DFT results

- Co4Fe2PtNi3 (P4mm): DFT-PBEsol unit-cell volume (Z = 1) 111.7 Å³